First-principles data

Formula & Space group & Case & Method & Remark & Calculated band gap E$_{g}$ [eV] \\
\hline
Sn$_{2}$CrTl$_{3}$Te$_{6}$ & C2/m & - & HSE06 & - & 0.00 \\
TaCrBa$_{2}$S$_{6}$ & Fm$\bar{3}$m & - & HSE06 & - & 1.26 \\
Bi$_{2}$InSc$_{3}$O$_{4}$ & Amm2 & - & LDA & - & 0.00 \\
Cd$_{0.636}$Ge$_{0.364}$Se & P6$_{3}$mc & chemically disordered alloy & HSE06 & The cell didn't keep the structure that is given, since its atoms moved up to 2.4 Å from their sites, so its values are those of a distorted form & 1.50 \\
BeTe$_{0.923}$S$_{0.077}$ & F$\bar{4}$3m & chemically disordered alloy & HSE06 & - & 2.68 \\
InGaY$_{2}$N$_{4}$ & Cmmm & constrained to the Y$_{2}$ScInN$_{4}$ lattice & HSE06 & - & 0.55 \\
IrKS$_{2}$ & R$\bar{3}$m & - & DD-r2SCANH & - & 2.26 \\
C$_{13}$H$_{12}$BrCl$_{2}$NO$_{5}$ & P$\bar{1}$ & - & HSE06 & - & 3.79 \\
SrRuO4 & I41/amd & - & HSE06 & - & 2.49 \\
Ag7AsS6 & P213 & - & HSE06 & - & 1.50 \\
In$_{3}$Y$_{6}$O$_{2}$ & I4/mmm & - & PBEsol & - & 0.00 \\
TiTe$_{3}$ & P2$_{1}$/m & at 8 GPa & HSE06+D3(BJ) & - & 0.00 \\
Cu$_{2}$Ba$_{2}$SbAs & P$\bar{6}$m2 & - & HSE06 & - & 0.00 \\
Au$_{5}$Ta & Amm2 & - & HSEsol & - & 0.00 \\
Ir$_{3}$RhFe$_{6}$ & P2$_{1}$/m & - & HSE06 & - & 0.00 \\
Cr$_{2}$S$_{2}$IBr & Pmm2 & - & HSE06 & - & 1.48 \\